First-principles data

## FeNi3Si2O8 in Pmc21
PBE+U results
magnetic moment: 0.00 μB per formula unit

## tetragonal Ta2NiRu5B2 in #127
DFT (r2SCAN) results
magnetic moment: 0.00 μB per formula unit

## orthorhombic CaBiN in #49
r2SCAN+rVV10 results
magnetic moment: 0.00 μB per formula unit

## orthorhombic BaLu2NiO5 in #71
v2-sregTM results
remark: other calculations of this phase find no net moment
magnetic moment: 2.00 μB per formula unit

## rhombohedral Cs2Au3O2Cl in #166
DFT-PBE results
magnetic moment: 0.00 μB per formula unit

## hexagonal Hf2FeCo3 in #194
DFT-PBEsol results
remark: another spin order may be lower
magnetic moment: 1.97 μB per formula unit

## cubic YZr26P27 in #225
DFT (r2SCAN) results
magnetic moment: 0.00 μB per formula unit

## orthorhombic SrCrN2 in #64
DFT (r2SCAN) results
magnetic moment: 0.00 μB per formula unit

## monoclinic Ti2TaRh3 in #10
DFT (r2SCAN) results
magnetic moment: 0.00 μB per formula unit

## tetragonal HfCo2Ag in #123
DFT (LDA) results
remark: another spin order may be lower
magnetic moment: 0.76 μB per formula unit

## monoclinic Mn2Co8AlIn5 in #10
hybrid DFT (HSE06) results
remark: another spin order may be lower
magnetic moment: 20.12 μB per formula unit

## orthorhombic Co5GaB2 in #71
DFT-PBEsol results
magnetic moment: 2.84 μB per formula unit

## Li3MnO3 in P42/mnm
DFT (r2SCAN) results
magnetic moment: 0.00 μB per formula unit

## triclinic RbK6Mo3O13 in #2
r2SCAN+U results
remark: the magnetic order is undecided
magnetic moment: 1.00 μB per formula unit

## orthorhombic CsVOF3 in #55
r2SCAN+U results
magnetic moment: 0.00 μB per formula unit

## HfMnSe4 in C2/m
hybrid DFT (HSE06) results
remark: another spin order may be lower
magnetic moment: 3.01 μB per formula unit

## tetragonal Li2MoFeAs2 in #115
DFT (r2SCAN) results
remark: the magnetic order is undecided
magnetic moment: 0.00 μB per formula unit

## VNbS4 in P-6m2
DFT (LDA) results
magnetic moment: 0.00 μB per formula unit

## hexagonal PdW2N3 in #187
DFT-PBEsol results
magnetic moment: 0.00 μB per formula unit

## cubic CuAlCr4S8 in #216
TASK results
remark: other calculations of this phase find no net moment
magnetic moment: 12.00 μB per formula unit

## GaAlTe2 in R3m
r2SCAN+D4 results
magnetic moment: 0.00 μB per formula unit

## monoclinic CaMnO2 in #12
PBE+U results
magnetic moment: 0.00 μB per formula unit

## orthorhombic Co2FeSn3 in #65
DFT (r2SCAN) results
remark: not the ground state; doubtful: it relaxed to a cell whose proportions differ from the given one's by over 8%
magnetic moment: 4.28 μB per formula unit

## cubic Cs2CuIrBr6 in #225
r2SCAN+rVV10 results
magnetic moment: 0.00 μB per formula unit